First-principles data

HSE06 run on ScLiO2 [R-3m, no. 166] finished: calculated smallest direct gap = 5.418 eV, hole mass (harmonic mean over directions) = 1.115 m_e
r2SCAN run on PdLa8Ge2 [C2/m, no. 12] finished: volume = 30.9 Å³/atom
r2SCAN+rVV10 run on TlNaRb2P2 [Ibam, no. 72] finished: distance to the next valence band = 0.15 eV
r2SCAN+SOC run on Ga5Mn2V [I4/mmm, no. 139] finished: orbital moments (spins along c, V) = -0.027 μB, orbital moments (spins along a, V) = -0.027 μB
r2SCAN run on RhPdO2 delafossite finished: mean on site force constant (Pd) = 187 N/m, mean on site force constant (Rh) = 534 N/m, mean on site force constant (O) = 302 N/m
r2SCAN run on BiAlNi2Zr2 [I-42d, no. 122] finished: mean electronic permittivity = 20.72
r2SCAN run on AlZnAg6 [P4/mmm, no. 123] finished: mean Bader basin volume (Ag) = 17.8 Å³, mean Bader basin volume (Zn) = 13.9 Å³, mean Bader basin volume (Al) = 11.9 Å³
PET-OMat-S (machine-learned potential) run on Ni8PtFeMn2 [Cm, no. 8], ε_biax = -1.6% in the (100) plane finished: energy relative to the unstrained cell = 6.890 meV/atom, mean in-plane stress, positive in tension = -5.973 GPa
r2SCAN+rVV10 run on MoTa2Te2S4 [P3m1, no. 156] finished: spin polarisation of current = 17 %
PBEsol run on GeSi8C [R3m], +0.5% biaxial strain in the (10-10) plane finished: lowest optical phonon at the zone centre (negative if imaginary) = 68.21 cm⁻¹
r2SCAN run on In4La3Ca [P4/mmm, no. 123] finished: resistivity times mean free path along worst axis = 30.3 ×10⁻¹⁶ Ω m², spin polarisation of current = -3 %
PBEsol run on MnPdCo4 [Cm, no. 8] (remark: doubtful) finished: volume = 11.1 Å³/atom